Simulation summary

formula; space group; theory; bulk modulus [GPa]
CrMoN2; No. 194; r2SCAN; 272